Computed values

We ran r2SCAN meta-GGA on Hf2BN (Cmcm, orthorhombic) and found that its field gradient Vzz (B) is -0.62 ×10²¹ V/m², its field gradient's asymmetry (B) is 0.59, its quadrupole coupling size (B) is 0.613 MHz, its highest NQR line (B) is 0.324 MHz, its field gradient Vzz (N) is -1.61 ×10²¹ V/m² and its field gradient's asymmetry (N) is 0.33.